First-principles data

FePtRh (space group Cmcm) by r2SCAN (remark: metallic, and in good metals electrons carry most of the heat) → B/G 2.63, longitudinal sound velocity 4.94 km s⁻¹, transverse elastic wave velocity v$_{t}$ 2.48 km s⁻¹, average acoustic velocity 2.78 km s⁻¹, Debye temperature T$_{D}$ 343 K, minimal lattice thermal conductivity (k$_{min}$) 0.95 W/m-K
CaCuN (space group P4$_{2}$/mmc) by r2SCAN → B/G 1.93, longitudinal sound velocity 6.37 km s⁻¹, transverse elastic wave velocity v$_{t}$ 3.52 km s⁻¹, average acoustic velocity 3.93 km s⁻¹, Debye temperature T$_{D}$ 472 K, minimal lattice thermal conductivity (k$_{min}$) 1.2 W/m-K
AgO$_{7}$P$_{2}$Sr (space group P2$_{1}$/c) by r2SCAN → B/G 2.06, longitudinal sound velocity 4.97 km s⁻¹, transverse elastic wave velocity v$_{t}$ 2.70 km s⁻¹, average acoustic velocity 3.01 km s⁻¹, Debye temperature T$_{D}$ 378 K, minimal lattice thermal conductivity (k$_{min}$) 1.0 W/m-K
Ag$_{2}$La$_{3}$Zn$_{2}$ (space group Immm) by r2SCAN (remark: metallic, and in good metals electrons carry most of the heat) → B/G 2.71, longitudinal sound velocity 3.15 km s⁻¹, transverse elastic wave velocity v$_{t}$ 1.57 km s⁻¹, average acoustic velocity 1.76 km s⁻¹, Debye temperature T$_{D}$ 177 K, minimal lattice thermal conductivity (k$_{min}$) 0.40 W/m-K